Simulation summary

2H-AlN by LDA -> cell volume V (4 atoms) 41.06 Å³, volume per atom 10.26 Å³
Li₂HfB₂O₆ in P-3, no. 147 by r²SCAN+rVV10 -> unit cell volume 116.1 Å³, number of formula units Z 1
Bi₂SrBa₃O in Immm, no. 71 by MACE-MPA-0 (machine-learned potential) -> unit cell volume 511.8 Å³, number of atoms in the cell 14
Fe₆MnGe₆ in P6/mmm, no. 191 by r²SCAN -> unit-cell volume 176.2 Å³, number of atoms in the cell 13